Calculated properties

1. PuLi2NaBr6 (R3): r2SCAN+rVV10 energy above hull 28 meV/atom, cohesive energy 3.50 eV/atom, density 4.58 g/cm³, formation energy with spin-orbit coupling -1.787 eV/atom
2. P6/mmm ThNi2(10-11) on R-3c LaAlO3(10-14): r2SCAN+rVV10 (remark: this method failed a lab check: work of separation) work of separation 1.86 J/m²